Computed values

Calculations on WTa₄ in R3̄m, no. 166 (uniaxial strain ∥ [112̄0]: -1.5%) with r2SCAN+SOC yield a volume of 17.5 Å³ per atom. Calculations on Au₅MnSb in P4/mmm, no. 123 with r2SCAN yield a plasma frequency of 5.97 eV, a rms Fermi velocity of 8.07 ×10⁵ m/s, a resistivity times mean free path of 11.9 ×10⁻¹⁶ Ω m², a lowest plasma frequency of 5.91 eV, a highest plasma frequency of 6.09 eV and a resistivity times mean free path along best axis of 11.7 ×10⁻¹⁶ Ω m².